{"formula": "NaCa3PtO6", "sg": "#167", "xc": "r²SCAN", "cell volume V (hexagonal axes, 66 atoms) [Å³]": 821.0}
{"formula": "CuGaI4", "sg": "P2/m", "xc": "MACE-MPA-0+D3(BJ) (machine-learned potential)", "cell volume V [Å³]": 181.8, "number of formula units Z": 1}
{"formula": "Ba2GdPaO6", "sg": "#12", "xc": "r²SCAN", "cell volume V [Å³]": 340.4, "number of formula units Z": 2}
{"formula": "ordered In0.5Ga0.5Te", "sg": "#123", "xc": "SevenNet-l3i5 (machine-learned potential)", "cell volume V [Å³]": 116.3, "number of atoms in the cell": 4}
{"formula": "Zr3Mo3B2CN3", "sg": "#38", "xc": "r²SCAN", "cell volume V (24 atoms) [Å³]": 269.5}
{"formula": "Mo4RhPt", "sg": "F-43m", "xc": "PET-OMat-S (machine-learned potential)", "cell volume V (Z = 4) [Å³]": 382.1, "volume per atom [Å³]": 15.92}
{"formula": "IrGa2", "sg": "#63", "xc": "r2SCAN+rVV10", "cell volume V (Z = 12) [Å³]": 545.8}
{"formula": "germanium", "sg": "#63", "xc": "GFN1-xTB (tight binding)", "cell volume V [Å³]": 623.6, "number of atoms in the cell": 24}
{"formula": "Cs5AuSOSe", "sg": "#99", "xc": "r2SCAN+D4", "cell volume V (Z = 1) [Å³]": 391.7}
{"formula": "RuCo6Ni", "sg": "Pm", "xc": "MACE-MPA-0 (machine-learned potential)", "cell volume V [Å³]": 91.29, "number of atoms in the cell": 8, "volume per atom [Å³]": 11.41}
{"formula": "Lu3Se2SF3", "sg": "#155", "xc": "r2SCAN+SOC", "cell volume V (hexagonal axes, 27 atoms) [Å³]": 454.9, "volume per atom [Å³]": 16.85}
{"formula": "Hf3AlN", "sg": "#63", "xc": "MACE-MPA-0 (machine-learned potential)", "cell volume V [Å³]": 332.5, "number of formula units Z": 4}